According to PET-OMat-S (machine-learned potential), CdZnW2O8 (P2) has a volume of the unit cell of 149.2 Å³, a number of formula units Z of 1 and a volume per atom of 12.43 Å³.

According to DFT (PBEsol), Na4Al3GaP4H4 (Cm) has a unit-cell volume of 548.1 Å³, a number of atoms in the cell of 32 and a volume per atom of 17.13 Å³.

At the DFT-LDA level, Ir2NiSi6 (Immm) shows a volume of the unit cell of 258.3 Å³ and a number of atoms in the cell of 18.

At the r2SCAN meta-GGA level, Be5NbO6 (C2/m) shows a cell volume of 189.6 Å³ and a number of formula units Z of 2.